Computed values

- KPrTe$_4$ [#125]: r2SCAN+rVV10 and r2SCAN Fröhlich α (electrons) 0.782, e⁻ polaron binding energy 14 meV, electron polaron effective mass 0.66 m0, α$_h$ 0.658, hole-polaron binding energy E$_b$ 12 meV, hole polaron effective mass 0.43 m0
- aluminum arsenite [#148]: r2SCAN+rVV10 and r2SCAN Fröhlich α (electrons) 2.29, e⁻ polaron binding energy 221 meV, electron polaron effective mass 2.3 m0, α$_h$ 2.09, hole-polaron binding energy E$_b$ 201 meV, hole polaron effective mass 1.8 m0
- monoclinic GaAlO3 [C2/m]: r²SCAN Fröhlich α (electrons) 1.48, e⁻ polaron binding energy 129 meV, electron polaron effective mass 0.46 m0, α$_h$ 5.06, hole-polaron binding energy E$_b$ 467 meV, average energy of the polar longitudinal-optic modes 85 meV
- Mg$_2$TiSnO$_6$ [#146]: r²SCAN Fröhlich α (electrons) 3.04, e⁻ polaron binding energy 266 meV, average energy of the polar longitudinal-optic modes 84 meV
- strontium nitride chloride [#166]: r²SCAN Fröhlich α (electrons) 2.14, e⁻ polaron binding energy 98 meV, electron polaron effective mass 0.86 m0, α$_h$ 7.13, average energy of the polar longitudinal-optic modes 45 meV
- protoenstatite (magnesium metasilicate): r²SCAN Fröhlich α (electrons) 1.92, e⁻ polaron binding energy 168 meV, electron polaron effective mass 0.64 m0, α$_h$ 6.93, average energy of the polar longitudinal-optic modes 85 meV
- MgIn$_2$F$_8$ [#12]: r²SCAN Fröhlich α (electrons) 3.42, e⁻ polaron binding energy 184 meV, electron polaron effective mass 1.1 m0, average energy of the polar longitudinal-optic modes 51 meV
- Nd$_3$NS$_3$ [#62]: r²SCAN Fröhlich α (electrons) 1.38, e⁻ polaron binding energy 57 meV, electron polaron effective mass 0.70 m0, α$_h$ 1.79, hole-polaron binding energy E$_b$ 76 meV, average energy of the polar longitudinal-optic modes 41 meV
- In$_3$(PO$_4$)$_2$ [#220]: r²SCAN Fröhlich α (electrons) 6.21, α$_h$ 7.46, average energy of the polar longitudinal-optic modes 34 meV
- spinel CdRh$_2$O$_4$: r²SCAN Fröhlich α (electrons) 0.564, e⁻ polaron binding energy 30 meV, electron polaron effective mass 0.65 m0, α$_h$ 1.23, hole-polaron binding energy E$_b$ 66 meV, hole polaron effective mass 3.5 m0
- double perovskite calcium orthotellurate: r²SCAN Fröhlich α (electrons) 2.57, e⁻ polaron binding energy 163 meV, electron polaron effective mass 0.98 m0, average energy of the polar longitudinal-optic modes 61 meV
- LiSmP$_4$O$_{12}$ [#15]: r²SCAN Fröhlich α (electrons) 2.41, e⁻ polaron binding energy 173 meV, electron polaron effective mass 0.87 m0, α$_h$ 13.9, average energy of the polar longitudinal-optic modes 69 meV
- Cu$_2$InAlSe$_2$S$_2$ [#1]: r²SCAN Fröhlich α (electrons) 0.264, e⁻ polaron binding energy 8.9 meV, electron polaron effective mass 0.16 m0, α$_h$ 0.668, hole-polaron binding energy E$_b$ 23 meV, average energy of the polar longitudinal-optic modes 33 meV
- InAlSnF$_6$ [#8]: r2SCAN+rVV10 and r2SCAN Fröhlich α (electrons) 5.98, average energy of the polar longitudinal-optic modes 36 meV
- AgBi$_5$Se$_8$ [#216]: r2SCAN+rVV10 and r2SCAN Fröhlich α (electrons) 0.699, e⁻ polaron binding energy 13 meV, electron polaron effective mass 0.31 m0, α$_h$ 1.50, hole-polaron binding energy E$_b$ 29 meV, hole polaron effective mass 1.7 m0
- Sr$_5$B$_4$TeO$_{14}$ [#128]: r²SCAN Fröhlich α (electrons) 4.59, e⁻ polaron binding energy 216 meV, electron polaron effective mass 2.9 m0, α$_h$ 8.47, average energy of the polar longitudinal-optic modes 44 meV